PbSn₀.₇₅Ti₀.₂₅O₃/SrHfO₃ heterojunction, (001) orientation, at the in-plane lattice constant of Ba₀.₅Pb₀.₅SnO₃
functional: a dielectric-dependent hybrid with spin–orbit coupling
remark: this method failed a lab check: barrier for electrons
conduction band discontinuity ΔE_c (positive if higher in SrHfO₃): 1.993 eV